Calculated properties

At the AM05 level, Zn3Hg3Se5Te [P3m1] shows a calculated VBM–CBM gap of 0.00 eV.
According to DFT-HSE06, C4H10ClF2N [P21/c] has a calculated VBM–CBM gap of 7.25 eV.
At the DD-RSH-CAM level, BaNbNO2 [P4mm] shows a calculated VBM–CBM gap of 3.42 eV. Experiment gives BaNbNO2 (perovskite, Pm-3m) a band gap of 1.7 eV.
According to r2SCAN+rVV10, KCdI2Br [P21/m] has a calculated VBM–CBM gap of 3.03 eV.
According to r2SCAN+rVV10, Rb3U3TiS8 [R-3m] has a calculated VBM–CBM gap of 0.00 eV.
According to DFT-HSE06, La2Rh3Ag [R-3m] has a calculated VBM–CBM gap of 0.00 eV.
At the DFT-r2SCAN level, SrPd2In2 [Pnma] shows a calculated VBM–CBM gap of 0.00 eV.
According to r2SCAN+rVV10, C8H10I2 [C2/c] has a calculated VBM–CBM gap of 3.57 eV.
At the DFT-HSE06 level, PrNdO2Cl2 [P4mm] (remark: 4f levels left out) shows a calculated VBM–CBM gap of 6.02 eV.
At the DFT-HSE06 level, C7H10N2O2 [P-1] shows a calculated VBM–CBM gap of 4.62 eV.
At the DFT-HSE06 level, ordered Hg0.5Cd0.5S [P-4m2] shows a calculated VBM–CBM gap of 1.22 eV.
At the DFT-HSE06 level, Ti2VMoS8 [Pmm2] shows a calculated VBM–CBM gap of 0.00 eV.
According to DFT-HSE06, MnSnO4 [I-4m2] has a calculated VBM–CBM gap of 0.90 eV.
At the DFT-HSE06 level, ordered Al0.25Sc0.25In0.5N [P2/m] shows a calculated VBM–CBM gap of 2.03 eV.
According to DFT-HSE06, Sb3SeBr4Cl3 [P3m1] has a calculated VBM–CBM gap of 2.47 eV.
At the DFT-r2SCAN level, zinc-blende BeS [F-43m] (-1% uniaxial strain along [110]) shows a calculated VBM–CBM gap of 3.51 eV. In the lab, unstrained BeS (F-43m) shows a band gap of 5.5 eV.